Computed values

DFT-r2SCAN predicts that tetragonal Sr2Ag3ZnGe4 (P-4m2, tetragonal) has a width of the hyperbolic frequency range of 0.00 eV and a mean ε2 over 800–2500 nm (interband only, no Drude term) of 30.
r2SCAN+rVV10 shifted to the HSE06 gap predicts that monoclinic C4H3NO4S4 (P21/c, monoclinic) has a 589 nm refractive index for polarization 39° off the c-axis of 1.81, a principal refractive index at 589 nm (34° from a) of 2.60 and a n_b(589 nm) of 2.70.
DFT-PBEsol predicts that a neutral Ga-on-Ge antisite in Pt6GaGe (I-42m) (32-atom cell, from the pure elements) has a formation enthalpy of -0.48 eV.
r2SCAN+rVV10 gives monoclinic SrAg2SnSe2S2 (C2, monoclinic) a bulk-to-shear modulus ratio of 2.90, a longitudinal acoustic velocity of 3.40 km s⁻¹, a speed of sound (transverse waves) of 1.65 km s⁻¹, a Debye velocity of 1.85 km s⁻¹, a θ_Debye of 189 K and an amorphous limit of the lattice thermal conductivity of 0.44 W m-1 K-1.
DFT-PBEsol predicts that W substituting for Cu in CuBC4N4 (P-43m) (1 in 4) has a substitution energy of 3.20 eV.
r2SCAN+rVV10 gives a neutral v_Ge center in rhombohedral ordered GeTe0.75Se0.25 (R3m, rhombohedral) (9b lattice site, (x, y, z) = (0.16, 0.84, 0.33), Ge-rich chemical potential limit) a formation enthalpy of 0.00 eV.
DFT-r2SCAN gives a neutral C vacancy in Nb3AlC (Cmcm) (30-atom cell) a density of states within about 0.4 eV of the Fermi energy of 0.473 states/eV per atom.
r2SCAN+SOC predicts that monoclinic BaSrPdO3 (C2/m, monoclinic) (remark: The undoped crystal's own electrons and holes change the coefficient by 10 μV/K or more up to 10¹⁹ per cm³ at 600 K and up to 10²⁰ at 900 K, and the second set's often at heavier doping and lower temperature too. Those values, of which some even have their sign reversed, hang on the gap, and on giving electrons and holes the same relaxation time. r2SCAN usually makes a gap too narrow. HSE06 gives these bands a gap of 2.01 eV) has an intrinsic Seebeck coefficient at 300 K of -682 uV/K, an intrinsic Seebeck coefficient at 600 K of -378 uV/K and an intrinsic Seebeck coefficient at 900 K of -269 uV/K.
r2SCAN+rVV10 predicts that KZnP (P-6m2) has an average QTAIM charge of K of 0.77 e, an average QTAIM charge of Zn of 0.43 e and an average QTAIM charge of P of -1.19 e.
DFT-HSE06 gives triclinic barium cadmium pyrophosphate (P-1, triclinic) a theoretical band gap of 5.71 eV.
DFT-r2SCAN gives orthorhombic Ba2Bi2O7 (Imma, orthorhombic) an E_hull of 0.0 meV per atom, an atomisation energy per atom of 4.42 eV per atom, a volumetric mass density of 7.39 g/cm³ and a ΔH_f (incl. SOC) of -1.745 eV per atom.
r2SCAN with HSE06 band edges gives Mg on Be's site in MgBeSn2P4 (I-4) (in the growth that favours it most) a formation energy (E_F = E_g/2) of 0.05 eV.
DFT-HSE06 gives Cd2SnSiP4 (I-4) (carriers: electrons) a HSE06 electron effective mass along the lightest direction of 0.14 m_e, a HSE06 electron effective mass along the heaviest direction of 0.21 m_e, an assured DOS mass m_d* for electrons from HSE06 of 0.15 m_e, an electron complexity factor (HSE06) of 0.9, an assured electron complexity factor (HSE06) of 0.9 and a HSE06 minimum direct CB1–CB2 splitting near the CBM of 0.22 eV.
r2SCAN+rVV10 predicts that CsNaHfS3 (Cmcm) has an average QTAIM charge of Cs of 0.82 e, an average QTAIM charge of Na of 0.86 e, an average QTAIM charge of Hf of 2.18 e and an average QTAIM charge of S of -1.28 e.
DFT-r2SCAN gives orthorhombic Fe6NiPt (Cmmm, orthorhombic) a d ln μ/d ln V of the magnetic moment μ of 0.46 and a modulus of hydrostatic compression of 188 GPa.
DFT-r2SCAN predicts that LiZn3 (R32) has a bulk modulus K of 66 GPa.
r2SCAN with HSE06 band edges gives a v_O center in orthorhombic ordered Sn0.875Ge0.125O2 (Immm, orthorhombic) (position 8l, fractional coordinates 0, 0.19, 0.38, optimal growth conditions for incorporating the defect) a formation energy (E_F = E_g/2) of -0.27 eV.
DFT-r2SCAN gives a (001)-oriented tetragonal Sr3Sc2O6 surface (I4/mmm, tetragonal) (outermost layer O, subsurface Sr, from the bulk band edges) a surface ionization potential (IP) of 4.64 eV.
r2SCAN+rVV10 predicts that triclinic C12H7F4I2NO (P-1, triclinic) has an electron mass 18° off the [1−10] direction of 1.8 m_e, an electron mass 10° off the [01−1] direction of 3.9 m_e and an electron mass 11° off the [111] direction of 7.2 m_e.
r2SCAN+U predicts that triclinic NaCeCu2Cl8 (P-1, triclinic) has a saturation magnetic polarisation J_s of 0.037 T.
DFT-r2SCAN gives a MgNi gate electrode on a-HfO2 (remark: a learned potential made the glass) a work function of the separated electrode of 3.43 eV and an unrelaxed W_sep of 2.01 J m⁻².
DFT-r2SCAN gives tetragonal Co2NiRh (I4/mmm, tetragonal) a Ni NQCC (absolute value) of 6.70 MHz, a highest Ni NQR frequency of 3.35 MHz, an electric field gradient V_zz at Rh of 1.26 ×10²¹ V/m² and a η of the EFG at Rh of 0.00.
DFT-r2SCAN predicts that monoclinic BaScBSe4 (P21/m, monoclinic) has an E_hull of 85 meV per atom, an atomisation energy per atom of 4.61 eV per atom and a volumetric mass density of 4.97 g/cm³.
r2SCAN+rVV10 predicts that a (110)-oriented tetragonal Ba3InSe4Cl surface (I4/mcm, tetragonal) (outermost layer a half layer of Ba2Cl2, subsurface 2 Se) has an azimuthally averaged tensile surface stress of 0.2 N/m.
MACE-MPA-0 (machine-learned potential) gives orthorhombic Ta4CoCu3Al4 (Amm2, orthorhombic) (pressurized to 20 GPa) a V/N of 13.2 Å³/atom.
r2SCAN+rVV10 predicts that monoclinic Bi2WO4(TeO3)2 (C2/c, monoclinic) has an average QTAIM charge of Bi of 2.09 e, an average QTAIM charge of W of 3.08 e, an average QTAIM charge of Te of 2.40 e and an average QTAIM charge of O of -1.21 e.
DFT-r2SCAN gives B20 cobalt monogermanide a number of electrons in occupied 3d states per Co atom of 8.0, a mean energy of the filled cobalt 3d states measured from the Fermi level of -2.05 eV, a number of electrons in occupied 4s states per Ge atom of 1.4, a mean energy of the filled germanium 4s states measured from the Fermi level of -9.71 eV, a number of electrons in occupied 4p states per Ge atom of 2.8 and a mean energy of the filled germanium 4p states measured from the Fermi level of -5.05 eV.
r2SCAN+rVV10 predicts that cubic MnRh2Te4 (Fd-3m, cubic) has an E_hull of 43 meV per atom, an atomisation energy per atom of 4.04 eV per atom, a volumetric mass density of 7.28 g/cm³ and a ΔH_f (incl. SOC) of -0.437 eV per atom.
DFT-HSE06 predicts that NiZrTeO6 (P-31c) has a largest absolute integrated magnetization in any Ni atomic sphere of 1.77 μB.
DFT-r2SCAN gives Y6IrIn2 (Amm2) an electric field gradient V_zz at In of 17.2 ×10²¹ V/m², an In NQCC (absolute value) of 320 MHz and a highest In NQR frequency of 53.3 MHz.
DFT-r2SCAN gives rhombohedral Gd6UO12 a ⟨V_Bader⟩(Gd) of 14.7 Å^3, a ⟨V_Bader⟩(U) of 14.5 Å^3 and a ⟨V_Bader⟩(O) of 14.7 Å^3.
DFT-HSE06 gives orthorhombic Tl2SrO4 (Pnma, orthorhombic) a theoretical band gap of 1.19 eV.